Simulation summary

Formula & Symmetry & Case & Theory & Remark & Substitution energy E$_{sub}$ [eV] \\
\hline
Sc8BiSb5 & I-4 & Sn substituting for Sb (site 1 of 2), 1 in 10 & MS2 & doubtful: it includes the strain energy of another functional's geometry & 0.55 \\
Au4 Ca3 & R$\bar{3}$, No. 148 & Ga replacing Au (site 1 of 3), sublattice concentration 1/16 & PBEsol & - & 0.84 \\
Ga3 U1 & Pm$\bar{3}$m, No. 221 & Cd replacing Ga, sublattice concentration 1/24 & PBEsol & - & 1.07 \\
TaSe2 & P-6m2 & Re substituting for Ta (site 3 of 3), 1 in 12 & r2SCAN & doubtful: it includes the strain energy of another functional's geometry & 1.14 \\
Ta3WO6 & R3 & Ti substituting for Ta (site 3 of 3), 1 in 12 & r2SCAN & - & -2.54 \\
beta′-Mg$_{9}$Si$_{5}$ & - & Li replacing Si (site 2 of 3), sublattice concentration 1/10 & r2SCAN & - & 1.10 \\
SrCu2O3 & Cmmm & F substituting for O (3-fold site), 1 in 18 & HSE06 & doubtful: it includes the strain energy of another functional's geometry & -1.44 \\
V$_{2}$GaC MAX phase & - & S replacing C, sublattice concentration 1/8 & r2SCAN & - & 1.47 \\
Hf5 Si3 & P6$_{3}$/mcm, No. 193 & Sb replacing Si, sublattice concentration 1/12 & r2SCAN & - & 0.91 \\
Al2 Ge4 Sr3 & C2/m, No. 12 & Hg replacing Al, sublattice concentration 1/6 & MS0 & doubtful: it includes the strain energy of another functional's geometry & 0.31 \\
Hf3 Mg1 Pd12 & P4/mmm, No. 123 & Co replacing Pd (site 1 of 5), sublattice concentration 1/24 & MACE-MPA-0 (machine-learned potential) & - & 1.31 \\
1T-NbS2 & P-3m1 & Pt substituting for Nb, 1 in 9 & r2SCAN+D3(BJ) & - & 2.95 \\